Within MACE-MPA-0 (machine-learned potential), Ir5 Sn2 in P4/mmm is found to have a volume of the unit cell of 121.9 Å³ and a number of atoms in the cell of 7. Within DFT-HSE06, Ca1 Ga1 Ir2 Y1 in Imm2 is found to have a volume of the unit cell (Z = 2) of 201.5 Å³.